First-principles data

At the HSE level, the $\mathrm{Zr_{Si}}$-$\mathrm{S_{O}}$ associate in α-quartz silicon dioxide [P3$_2$21] shows a pair binding energy ($\mathrm{S_{O}}$[1+] + $\mathrm{Zr_{Si}}$[0] ⇌ ($\mathrm{S_{O}}$-$\mathrm{Zr_{Si}}$)[1+], isolated defects minus complex) of 0.81 eV, a pair binding energy ($\mathrm{S_{O}}$[0] + $\mathrm{Zr_{Si}}$[0] ⇌ ($\mathrm{S_{O}}$-$\mathrm{Zr_{Si}}$)[0], isolated defects minus complex) of 0.14 eV and a pair binding energy ($\mathrm{S_{O}}$[0] + $\mathrm{Zr_{Si}}$[1-] ⇌ ($\mathrm{S_{O}}$-$\mathrm{Zr_{Si}}$)[1-], isolated defects minus complex) of 0.59 eV. At the r²SCAN level, a dilute Ga impurity in ZrCuSiAs [P4/nmm] (remark: it replaces Si) shows a ΔH$_{sol}$ at saturation of 0.73 eV and a change in volume on solute incorporation of 1.5 Å³ per solute atom. According to r²SCAN+rVV10, Ti$_3$Se$_4$(10$\bar{1}$0) [P6$_3$/m] on an AgBr(110) [Fm$\bar{3}$m] substrate (remark: this method failed a lab check: work of separation) has a W$_{sep}$ of 1.07 J m-2. According to r²SCAN, a neutral O interstitial in TaMo3Se4Te4 [Cm] (24-atom cell) has a density of electronic states g(E) within roughly 0.4 eV on either side of the Fermi level of 0.265 states/eV per atom. According to HSE, Sr$_4$SBr$_6$ [P4$_2$/nmc] has a computed E$_g$ (direct) of 4.96 eV and a computed SOC-corrected band gap of 4.93 eV. According to r²SCAN, Ca$_3$P$_4$ [Fdd2] has a hull distance of 25 meV/atom, an energy of cohesion of 3.96 eV atom⁻¹ and a ρ of 2.59 g/cm³. At the optB88-vdW level, TaNi [Pm$\bar{3}$m] (remark: without LO-TO splitting) shows a top zone-centre optical mode of 124 cm-1. According to r²SCAN+rVV10, the InSnBi (21$\bar{3}$0) surface [P6$_3$/mmc] has an E$_{surf}$ of 0.5 J m-2. At the SevenNet-0 (machine-learned potential) level, Tl$_4$H$_3$F [I4/mmm] (remark: doubtful: it relaxed to a cell whose proportions differ from the given one's by over 8%) shows a wavenumber of the lowest-lying optical phonon at the Brillouin zone centre (negative if imaginary) of -680.0 cm-1. According to GGA-PBEsol, HgMg3Se4 [P-43m] has an average volume per atom of 27 Å³ per atom. According to r²SCAN, MnRuRhSi [F$\bar{4}$3m] has a largest local spin moment inside an integration sphere of 3.67 μB. According to r²SCAN, CaFe2O4-type BaGd$_2$O$_4$ has an elongation of the Wulff polyhedron of 1.103, a flatness of the minimum-surface-energy crystal shape of 1.09, a fraction of the Wulff shape covered by the predominant {hkl} family of 23 %, a Wulff-shape surface energy Σγ_hkl A$_{hkl}$/ΣA_hkl of 1.01 J m-2, a formation energy E$_f$ of 5 nm NPs of -3.348 eV atom⁻¹ and a sphericity (Wulff construction) of 0.93. According to r²SCAN+rVV10, C$_6$H$_7$BrN$_2$O$_2$ [Fdd2] has a hull distance of 369 meV/atom, an energy of cohesion of 4.59 eV atom⁻¹ and a ρ of 1.93 g/cm³. According to r²SCAN, Ni$_4$Pt$_7$ [P$\bar{1}$] has an elastic modulus c$_{45}$ of 16.1 GPa, an elastic modulus c$_{46}$ of 3.2 GPa and an elastic modulus c$_{56}$ of 8.1 GPa. According to r²SCAN+rVV10, InP(100) [F$\bar{4}$3m] on an AgCl(100) [Fm$\bar{3}$m] substrate has a d$_{min}$ (film–substrate) of 2.40 Å. At the HSE level, $\mathrm{Te_{Hf}}$ in amorphous HfSiO (atomic ratio Hf:Si:O = 16.7:16.7:66.7) (remark: this method missed its lab check; a learned potential made the glass; often inside a band) shows a standard deviation of the site distribution of vertical levels for the +1 to +2 transition, referenced to the valence band top of 0.32 eV and a standard deviation of the site distribution of vertical levels for the 0 to +1 transition, referenced to the valence band top of 0.19 eV. At the r²SCAN+rVV10 level, C$_{12}$H$_7$Br$_3$O [P$\bar{1}$] shows a conduction-band effective mass of 2.30 m0. According to r²SCAN+U, Ru$_2$VO$_5$ [Pm] has an average volume per atom of 10 Å³ per atom. At the r²SCAN level, Ag2PbGeF8 [P2/m] shows a hull distance of 51 meV/atom, an energy of cohesion of 3.75 eV atom⁻¹, a ρ of 6.10 g/cm³ and a DFT+SOC formation energy of -2.095 eV atom⁻¹. According to r²SCAN+SOC, MnCr$_2$F$_8$ [I$\bar{4}$2m] has a magnetocrystalline anisotropy K of 0.15 MJ/m³, a magnetocrystalline anisotropy energy of 0.038 meV per magnetic atom and a spin-only saturation magnetization μ₀M_s of 1.04 T. At the HSE06+SOC level, conduction electrons in CuCdAlS$_3$ [Cm] shows a maximum power factor per unit relaxation time (PF/τ) at 300 K of 1.9 ×10¹⁰ W/(m K² s), a maximum power factor per unit relaxation time (PF/τ) at 600 K of 5.2 ×10¹⁰ W/(m K² s) and a maximum power factor per unit relaxation time (PF/τ) at 900 K of 9.2 ×10¹⁰ W/(m K² s). According to LDA, Nb$_2$Ni$_3$Co [R$\bar{3}$m] (at 10 GPa) has a density of electronic states g(E) within roughly 0.2 eV on either side of the Fermi level of 1.467 states/eV per atom. According to r²SCAN shifted to the HSE06 gap, NaLiPdF$_5$ [C2/c] has an index of refraction for b-polarized light (589 nm) of 1.59, a refractive index for 589 nm light polarised at an angle of 27° to the a-axis of 1.61 and a 589 nm refractive index for polarization 51° off the c-axis of 2.13. According to r²SCAN+U, UB4O8 [C2/c] (at 600 K) has a lattice thermal conductivity along the a axis of 6.1 W/(m K), a lattice contribution to the b-axis thermal conductivity of 6.6 W/(m K) and a lattice thermal conductivity along the c axis of 6.8 W/(m K).